Simulation summary

* NdNiSn in Pnma: r²SCAN conventional cell volume 260.2 Å³, number of atoms in the cell 12
* Na4In2H in Cmmm: r²SCAN+rVV10 conventional cell volume 327.6 Å³, number of formula units Z 2
* orthorhombic hafnium titanate in #26: MACE-MPA-0+D3(BJ) (machine-learned potential) (remark: doubtful) conventional cell volume (12 atoms) 226.9 Å³
* Na2MnP2O7 in C2/c: r²SCAN+U conventional cell volume (48 atoms) 634.6 Å³
* triclinic Pt₄AsP₆N in #1: GGA-PBEsol conventional cell volume 180.8 Å³, number of atoms in the cell 12, volume per atom 15.06 Å³
* rhombohedral PaOICl in #160: r²SCAN+rVV10 conventional cell volume (hexagonal axes, 12 atoms) 291.0 Å³
* tetragonal Ga₂NiZnS₄ in #82: r²SCAN conventional cell volume (Z = 2) 296.0 Å³, volume per atom 18.50 Å³
* GaV2O4 in I41/amd: r²SCAN+U conventional cell volume (28 atoms) 294.0 Å³
* rhombohedral Ga₇P₂N₂Sb₃ in #160: r²SCAN conventional cell volume (hexagonal axes) 884.7 Å³, number of formula units Z 3
* β-barium hydroxide: r²SCAN conventional cell volume 497.2 Å³, number of atoms in the cell 40, volume per atom 12.43 Å³
* Sb2SSeTe in R3m: PET-MAD-S 1.6+D3(BJ) (machine-learned potential) conventional cell volume (hexagonal axes) 416.7 Å³, number of atoms in the cell 15
* hexagonal SiAs₂O₇ in #176: LDA conventional cell volume (20 atoms) 247.8 Å³
* orthorhombic rubidium tetrachloroferrate(III) in #63: r²SCAN+U+rVV10 conventional cell volume (Z = 4) 646.8 Å³
* trigonal GeBi₄Te₇ in #164: r²SCAN+rVV10 conventional cell volume (12 atoms) 401.6 Å³, volume per atom 33.46 Å³
* trigonal AsS₂ in #164: r²SCAN+rVV10 conventional cell volume 60.38 Å³, number of formula units Z 1, volume per atom 20.13 Å³
* Na4MnSbO6 in P1: r²SCAN+U conventional cell volume 137.4 Å³, number of formula units Z 1